Computed values

We ran r²SCAN on tetragonal Cr1 Ir6 Ni1 (P4/mmm) and found that its average Cr spin magnetic moment within the atomic sphere is 2.27 μB.

We ran HSE on H at an interstitial site (H_i) in monoclinic Cd1 Cu2 Ge1 S3 Se1 (Cm) and found that its (-1/+1) transition level above the valence band is 1.22 eV and its (-1/+1) transition level below the conduction band is 0.19 eV.

When Sr2Co3 (P-3m1) is calculated with r2SCAN+rVV10, the layer exfoliation energy is 54.8 meV/Å^2, the E_exf is 156 meV/atom, the monolayer density of states at the Fermi level is 0.63 per eV per atom, the Φ_monolayer is 2.95 eV and the net magnetic moment of the monolayer is 5.02 μB per formula unit.

We ran r²SCAN on cubic Ba2 La1 O6 Pd1 (Fm-3m) and found that its principal component of the electric field gradient at the barium site is 0.00 ×10²¹ V/m², its principal component of the electric field gradient at the lanthanum site is 0.00 ×10²¹ V/m², its principal component of the electric field gradient at the palladium site is 0.00 ×10²¹ V/m², its principal component of the electric field gradient at the oxygen site is 8.89 ×10²¹ V/m², its electric field gradient asymmetry η at the oxygen nucleus is 0.00 and its magnitude of the O quadrupole coupling constant is 5.50 MHz.

When C12H10Cu3N36O2 (P-1) is calculated with r2SCAN+rVV10, the principal component of the electric field gradient at the oxygen site is -14.0 ×10²¹ V/m², the electric field gradient asymmetry η at the oxygen nucleus is 0.80, the magnitude of the O quadrupole coupling constant is 8.67 MHz and the highest O NQR frequency is 2.37 MHz.

We ran r2SCAN+rVV10 on hexagonal V2AlC(0001)/trigonal SiO2(01-11) (remark: this method failed a lab check: work of separation) and found that its work of interfacial separation is 2.44 J m-2.

We ran r2SCAN+U on CoNbF6 (C2/c) and found that its ΔEf is -2.92 eV/atom.

We ran GW (G₀W₀@PBE) on K3Cl2Br (P-3m1) and found that its calculated lowest direct bandgap is 7.398 eV.